According to PET-OMat-S (machine-learned potential), Ta2V2CrMn (P4mm) has a ΔH$_{mix}$ relative to V$_{4}$CrMn (P4/mmm) and Ta$_{4}$CrMn (P4/mmm) of 29.86 meV atom⁻¹.